Simulation summary

Crystal & Symmetry & Theory & Result \\
\hline
Li2Hg8In3 & Cmmm & DFT (r2SCAN) & distance to the convex hull 43 meV per atom; cohesive energy of the solid 1.18 eV atom⁻¹; density of states at the Fermi level 0.35 per eV per atom; Sommerfeld parameter γ from the bare DOS at E_F 10.7 mJ/(mol K²); density ρ 10.25 g/cm³; formation enthalpy with spin-orbit coupling -0.114 eV atom⁻¹ \\
tetragonal Sb4Ta5 & #87 & DFT (r2SCAN) & molar heat capacity at constant volume at 50 K 77.4 J/(mol K); molar heat capacity at constant volume at 100 K 160.2 J/(mol K); molar heat capacity at constant volume at 200 K 205.2 J/(mol K); molar heat capacity at constant volume at 298 K 215.1 J/(mol K); molar heat capacity at constant volume at 600 K 222.3 J/(mol K); molar heat capacity at constant volume at 1000 K 223.2 J/(mol K) \\